Calculated properties

With r2SCAN+SOC, we obtain for AuAg4In (P3m1) a unit cell volume (6 atoms) of 109.6 Å³.
With DFT-r2SCAN, we obtain for CoMgYSrO₆ (No. 7) a unit cell volume (Z = 2) of 221.4 Å³.
With DFT-PBEsol, we obtain for intermetallic RhCu (No. 65) a unit cell volume of 51.20 Å³ and a number of atoms in the cell of 4.
With DFT-HSE06, we obtain for intermetallic TiPtNiZn (No. 22) a unit cell volume (16 atoms) of 216.6 Å³.
With rev-vdW-DF2, we obtain for the calcium tin selenide CaSnSe₂ (No. 12) a unit cell volume (Z = 2) of 218.9 Å³.
Calculations on CGe₂Si₅ (No. 121) with DFT-r2SCAN yield a unit cell volume of 282.4 Å³ and a number of formula units Z of 2.
Calculations on intermetallic AgZn₃ (No. 44) with DFT-r2SCAN yield a unit cell volume (8 atoms) of 118.9 Å³.
Calculations on Mg2Sc2O5 (Cm) with DFT-r2SCAN yield a unit cell volume (144 atoms) of 1629 Å³ and a volume per atom of 11.31 Å³.
Calculations on the barium strontium hafnium oxide BaSrHf₂O₆ (No. 123) with PET-OMat-S (machine-learned potential) yield a unit cell volume of 145.0 Å³, a number of formula units Z of 1 and a volume per atom of 14.50 Å³.
Calculations on Ta4Ni2Rh7Pt7 (P4/mmm) with DFT-r2SCAN yield a unit cell volume (Z = 2) of 580.0 Å³.
With DFT (LDA), we obtain for Ca4SeO3 (Pm-3m) a unit cell volume of 131.2 Å³ and a number of atoms in the cell of 8.
With rVV10, we obtain for C₁₆H₁₀ZnN₄O₂ (No. 2) a unit cell volume (33 atoms) of 326.8 Å³.
With DFT-r2SCAN, we obtain for TlIF₄ (No. 140) a unit cell volume of 499.2 Å³ and a number of atoms in the cell of 24.
Calculations on Ge₇Sn (No. 156) with PET-OMat-S (machine-learned potential) yield a unit cell volume of 204.1 Å³ and a number of formula units Z of 1.
With DFT-r2SCAN, we obtain for intermetallic Ca₂PtGa₃ (No. 8) a unit cell volume (12 atoms) of 246.7 Å³.
Calculations on the lithium nickel gallium oxide Li₂Ni₃GaO₈ (No. 12) with r2SCAN+U yield a unit cell volume of 262.6 Å³ and a number of atoms in the cell of 28.